LaBiCu2O2S2 (No. 99); r²SCAN; Bi quadrupolar coupling magnitude: 154 MHz; highest NQR transition frequency for Bi: 25.6 MHz; principal component of the electric field gradient at the copper site: -2.27 ×10²¹ V/m²; ηQ(Cu): 0.25; Cu quadrupolar coupling magnitude: 12.1 MHz; highest NQR transition frequency for Cu: 6.09 MHz
LaAu2Zn4 (No. 136); r²SCAN; Zn quadrupolar coupling magnitude: 10.2 MHz; highest NQR transition frequency for Zn: 3.04 MHz
BaCuUS4 (P21/m); r²SCAN; Cu quadrupolar coupling magnitude: 24.9 MHz; highest NQR transition frequency for Cu: 13.9 MHz
Ca2NiCoN2 (No. 47); r²SCAN; Ni quadrupolar coupling magnitude: 9.65 MHz; highest NQR transition frequency for Ni: 4.83 MHz; principal component of the electric field gradient at the cobalt site: 1.18 ×10²¹ V/m²; ηQ(Co): 0.76; Co quadrupolar coupling magnitude: 11.9 MHz; highest NQR transition frequency for Co: 2.40 MHz
Sc2Ru2Si2C (No. 12); r²SCAN; Ru quadrupolar coupling magnitude: 20.1 MHz; highest NQR transition frequency for Ru: 5.39 MHz; principal component of the electric field gradient at the silicon site: 3.17 ×10²¹ V/m²; ηQ(Si): 0.81; principal component of the electric field gradient at the carbon site: -3.31 ×10²¹ V/m²; ηQ(C): 0.41
ScHfGaGe3 (Amm2); r²SCAN; Hf quadrupolar coupling magnitude: 231 MHz; highest NQR transition frequency for Hf: 49.5 MHz; principal component of the electric field gradient at the gallium site: -4.75 ×10²¹ V/m²; ηQ(Ga): 0.37; Ga quadrupolar coupling magnitude: 19.6 MHz; highest NQR transition frequency for Ga: 10.0 MHz
ZrNiPdAl (No. 164); r²SCAN; Ni quadrupolar coupling magnitude: 4.30 MHz; highest NQR transition frequency for Ni: 2.15 MHz; principal component of the electric field gradient at the palladium site: -6.97 ×10²¹ V/m²; ηQ(Pd): 0.00; Pd quadrupolar coupling magnitude: 111 MHz; highest NQR transition frequency for Pd: 33.3 MHz
RbSrInCl6 (No. 163); r²SCAN+rVV10; Sr quadrupolar coupling magnitude: 23.6 MHz; highest NQR transition frequency for Sr: 3.93 MHz; principal component of the electric field gradient at the indium site: -0.35 ×10²¹ V/m²; ηQ(In): 0.00; In quadrupolar coupling magnitude: 6.50 MHz; highest NQR transition frequency for In: 1.08 MHz
NaTcRhP2 (No. 119); r²SCAN; Tc quadrupolar coupling magnitude: 12.9 MHz; highest NQR transition frequency for Tc: 2.15 MHz; principal component of the electric field gradient at the rhodium site: 5.18 ×10²¹ V/m²; ηQ(Rh): 0.00; principal component of the electric field gradient at the phosphorus site: -4.55 ×10²¹ V/m²; ηQ(P): 0.83
Nb4VMo (No. 164); r²SCAN; Mo quadrupolar coupling magnitude: 1.14 MHz; highest NQR transition frequency for Mo: 0.341 MHz
LaZn2Al2 (I4/mmm); r²SCAN; Zn quadrupolar coupling magnitude: 11.1 MHz; highest NQR transition frequency for Zn: 3.32 MHz; principal component of the electric field gradient at the aluminum site: 0.21 ×10²¹ V/m²; ηQ(Al): 0.00; Al quadrupolar coupling magnitude: 0.758 MHz; highest NQR transition frequency for Al: 0.227 MHz
MgMnBr6 (No. 162); r²SCAN+U+rVV10; Mn quadrupolar coupling magnitude: 0.370 MHz; highest NQR transition frequency for Mn: 0.111 MHz; principal component of the electric field gradient at the bromine site: 40.4 ×10²¹ V/m²; ηQ(Br): 0.47; Br quadrupolar coupling magnitude: 302 MHz; highest NQR transition frequency for Br: 156 MHz
SbBrF8 (No. 54); r²SCAN+rVV10; Br quadrupolar coupling magnitude: 1226 MHz; highest NQR transition frequency for Br: 615 MHz
Hf3TaGa2 (No. 42); r²SCAN; Ga quadrupolar coupling magnitude: 29.0 MHz; highest NQR transition frequency for Ga: 14.5 MHz
RbLiAmO3 (Cmcm); r²SCAN; Li quadrupolar coupling magnitude: 0.126 MHz; highest NQR transition frequency for Li: 0.067 MHz
BaAu2In (No. 194); r²SCAN; In quadrupolar coupling magnitude: 235 MHz; highest NQR transition frequency for In: 39.1 MHz
YNi2RuB (No. 123); r²SCAN; B quadrupolar coupling magnitude: 0.252 MHz; highest NQR transition frequency for B: 0.126 MHz
ScHf2Co9 (R-3m); r²SCAN; Hf quadrupolar coupling magnitude: 596 MHz; highest NQR transition frequency for Hf: 128 MHz
ScZrSn (No. 129); r²SCAN; Zr quadrupolar coupling magnitude: 3.47 MHz; highest NQR transition frequency for Zr: 1.04 MHz; principal component of the electric field gradient at the tin site: -3.72 ×10²¹ V/m²; ηQ(Sn): 0.00
CsBeUN3 (P21/m); r²SCAN; Be quadrupolar coupling magnitude: 0.825 MHz; highest NQR transition frequency for Be: 0.419 MHz; principal component of the electric field gradient at the uranium site: 88.2 ×10²¹ V/m²; ηQ(U): 0.15
CsNaOs2O8 (P-3m1); r²SCAN; Na quadrupolar coupling magnitude: 0.430 MHz; highest NQR transition frequency for Na: 0.220 MHz
CaCu2Al2 (I4/mmm); r²SCAN; Cu quadrupolar coupling magnitude: 3.80 MHz; highest NQR transition frequency for Cu: 1.90 MHz; principal component of the electric field gradient at the aluminum site: -0.35 ×10²¹ V/m²; ηQ(Al): 0.00; Al quadrupolar coupling magnitude: 1.24 MHz; highest NQR transition frequency for Al: 0.371 MHz
Cs3LaSb2Te6 (No. 12); r²SCAN+rVV10; Sb quadrupolar coupling magnitude: 24.5 MHz; highest NQR transition frequency for Sb: 7.35 MHz
CsLi2BS3 (No. 62); r²SCAN; Li quadrupolar coupling magnitude: 0.096 MHz; highest NQR transition frequency for Li: 0.056 MHz; principal component of the electric field gradient at the boron site: 2.40 ×10²¹ V/m²; ηQ(B): 0.13; B quadrupolar coupling magnitude: 2.35 MHz; highest NQR transition frequency for B: 1.18 MHz
Mn2Pt3Zn (No. 123); r²SCAN; Zn quadrupolar coupling magnitude: 6.61 MHz; highest NQR transition frequency for Zn: 1.98 MHz
Zr2TaPt (No. 123); r²SCAN; Ta quadrupolar coupling magnitude: 1898 MHz; highest NQR transition frequency for Ta: 407 MHz
Sr2CuIn (No. 38); r²SCAN; In quadrupolar coupling magnitude: 52.6 MHz; highest NQR transition frequency for In: 8.75 MHz
Ta3MoS6 (P6322); r²SCAN; S quadrupolar coupling magnitude: 4.04 MHz; highest NQR transition frequency for S: 2.09 MHz
KGa (Pnma); r²SCAN; Ga quadrupolar coupling magnitude: 47.2 MHz; highest NQR transition frequency for Ga: 23.6 MHz
LaBiO3 (No. 14); r²SCAN; Bi quadrupolar coupling magnitude: 476 MHz; highest NQR transition frequency for Bi: 79.0 MHz
Tl2CuNbS4 (No. 70); r²SCAN+rVV10; S quadrupolar coupling magnitude: 7.69 MHz; highest NQR transition frequency for S: 3.88 MHz
LiBaInBr4 (No. 11); r²SCAN+rVV10; Ba quadrupolar coupling magnitude: 43.4 MHz; highest NQR transition frequency for Ba: 22.2 MHz; principal component of the electric field gradient at the indium site: 3.56 ×10²¹ V/m²; ηQ(In): 0.41; In quadrupolar coupling magnitude: 66.4 MHz; highest NQR transition frequency for In: 10.9 MHz